C8H12Cl2O4 in #14 | r²SCAN+rVV10 shifted to the HSE06 gap | refractive index at long wavelengths: 1.59 | electronic permittivity: 2.53 | refractive index at 589 nm: 1.60 | birefringence at long wavelengths: 0.106 | birefringence at 589 nm: 0.111 | Abbe number: 66
LiMn6P4 in #187 | HSE06 | theoretical band gap: 0.00 eV
La3Rh4Ge4 in #71 | r2SCAN | colour CIELAB (L*): 72 | colour CIELAB (a*): 2 | colour CIELAB (b*): -3 | colour CIELAB (C*): 3
CoIrPt4Al8 in #12, (010) in-plane biaxial strain of -2.4% | optPBE-vdW | density of states within about 0.4 eV of the Fermi level: 0.192 states/eV per atom